BaI4O12Pd in P1 / r²SCAN / cohesive energy per atom: 3.24 eV/atom
amorphous indium zinc tin oxide (Zn/(In+Zn+Sn) = 0.13, Sn/(In+Zn+Sn) = 0.09) / r2SCAN+rVV10 (remark: a learned potential made the glass; this method failed its lab check; its conductivities tend to be low) / vibrational thermal conductivity at 100 K in the Allen–Feldman model: 0.459 W/m·K / vibrational thermal conductivity at 150 K in the Allen–Feldman model: 0.604 W/m·K / vibrational thermal conductivity at 200 K in the Allen–Feldman model: 0.704 W/m·K / vibrational thermal conductivity at 250 K in the Allen–Feldman model: 0.772 W/m·K / vibrational thermal conductivity at 400 K in the Allen–Feldman model: 0.872 W/m·K / vibrational thermal conductivity at 500 K in the Allen–Feldman model: 0.901 W/m·K
MgTaRuRh in F-43m / r²SCAN / (1/ρ)(dρ/dT) at 300 K: 0.37 % per K / specific electrical resistance at 77 K: 1.9 μΩ-cm / resistivity of a 8 nm nanowire along the most favorable of the three axes at 300 K: 84 μΩ-cm / electronic mean free path λ at T = 300 K weighted by contribution to the current: 60 nm / Drude scattering time τ at 300 K: 120 fs / κ_el at 300 K from the Wiedemann–Franz relation: 50 W/m·K
AlGaN3Sc in Imm2, (001) biaxial strain, ε = -1% / PBEsol on HSE06 bands+SOC / isotropic average of the electron mobility at T = 300 K: 177.4 cm²/(V s) / μ_n (∥ strain plane, avg., 300 K): 128.6 cm²/(V s) / cross-plane electron mobility (normal to the strained plane, 300 K): 275.0 cm²/(V s) / μ_h (300 K, directional average): 125.9 cm²/(V s) / mean mobility of holes parallel to the strained plane at 300 K: 147.3 cm²/(V s) / component of the hole mobility tensor normal to the strained plane at 300 K: 83.13 cm²/(V s)
Ti3N in R-3c / r²SCAN / intrinsic resistivity at 300 K: 84.9 μΩ-cm
K6MgO4 in P6_3mc / r²SCAN / highest polar longitudinal optical phonon frequency: 516 1/cm
HNbSe2 in R3m / PBEsol on HSE06 bands+SOC (remark: doubtful) / μ_h (300 K, directional average): 115.2 cm²/(V s) / hole mobility in the ab plane at 300 K: 141.5 cm²/(V s) / μ_h (∥ c, 300 K): 62.77 cm²/(V s)
FeTi4 in I4/m, 6 GPa / GGA-PBEsol (remark: without LO-TO splitting) / highest phonon wavenumber at q = 0 (without LO–TO splitting): 302 1/cm
K2Ni(H2P2O7)2·2H2O in P-1 / r2SCAN+U and HSE06 / position of the strongest infrared absorption band: 2619 1/cm / integrated IR intensity (strongest peak): 8408 km/mol / total infrared intensity: 35157 km/mol / highest polar longitudinal optical phonon frequency: 3461 1/cm
GaInPt in P4/nmm / GGA-PBEsol / V/N: 19.4 A^3/atom
AlCrTa in Imma / r²SCAN (remark: With all its spins parallel, the crystal lies 161 meV per spin above this order in r2SCAN, which is far less than in the model. So its spins don't follow the model, and none of these values can be relied on) / average spin moment per Cr atom including induced moments: 2 Bohr magnetons
Mo2Si2P5 in R3m / r2SCAN+D4 / bulk modulus B_0: 66 GPa
CuInMg2Se4 in Cm / r2SCAN+rVV10 / one-dimensional r.m.s. amplitude of vibration of copper atoms at 0 K: 0.058 Å / one-dimensional r.m.s. amplitude of vibration of magnesium atoms at 0 K: 0.062 Å / one-dimensional r.m.s. amplitude of vibration of indium atoms at 0 K: 0.044 Å / one-dimensional r.m.s. amplitude of vibration of selenium atoms at 0 K: 0.046 Å
PbSe2 in C2/m, (111) surface, ending in Se over Se and Pb / r2SCAN+rVV10 / mean in-plane tensile surface stress: -0.1 N/m
Bi2Ca4O in P2_1/m / r2SCAN+rVV10 / pressure derivative of the band gap: 34.5 meV/GPa / calculated hydrostatic deformation potential of the gap (dE_g/dlnV): -1.10 eV / calculated direct-gap volume deformation potential a_V: -1.10 eV / hydrostatic bulk modulus: 31.8 GPa
AgCu2F8Pd in C2/m / r²SCAN / normalized volume derivative of the magnetic moment, (V/M)(dM/dV): 0.07 / hydrostatic bulk modulus: 85.3 GPa
Bi2Te3 in C2/m / HSE06+SOC / σ/τ in the direction of maximum conductivity at zero doping and T = 300 K: 0.29 ×10¹⁸ per Ω m s / σ/τ in the direction of maximum conductivity at zero doping and T = 600 K: 2.8 ×10¹⁸ per Ω m s / σ/τ in the direction of maximum conductivity at zero doping and T = 900 K: 7.4 ×10¹⁸ per Ω m s / second-highest principal conductivity over scattering time at 300 K without doping: 0.16 ×10¹⁸ per Ω m s / second-highest principal conductivity over scattering time at 600 K without doping: 1.9 ×10¹⁸ per Ω m s / second-highest principal conductivity over scattering time at 900 K without doping: 5.4 ×10¹⁸ per Ω m s
ordered ZnSe0.25S0.75 in R3m / r²SCAN / E_f: -0.94 eV/atom
CsNa2OSe3Ta in Cm / G0W0+BSE / binding energy E_bind of the lowest momentum-direct exciton: 0.941 eV / lowest bright exciton energy: 3.764 eV / index of refraction n at a wavelength of 589 nm accounting for electron-hole attraction: 2.084
C3Si2 in C2/m / B1WC / calculated direct gap E_g,dir: 2.631 eV
Cu4DyHg in F-43m / r²SCAN / ρ_calc: 11.30 g/cc / formation energy with respect to competing phases: -36 meV/atom / DOS at the Fermi level: 0.45 per eV per atom
monoclinic hafnium oxide in P2_1/c, Sc-H pair (Sc_Hf–H_i) / HSE (remark: the host may rearrange around Sc_Hf(+1)) / binding energy of the complex (Fermi level at the host's own trapped hole's level, isolated defects minus complex): 0.11 eV
BaCuSn in P-6m2, lattice fixed to that of BaAuSn / HSE / lowest zone-center optical phonon frequency (negative if imaginary): 87.17 1/cm
CuS3ScSr in Cmcm, Cu-on-Sr antisite (CuSr), growth conditions most conducive to defect formation / r2SCAN with HSE06 band edges / E_form (E_F at midgap): 0.20 eV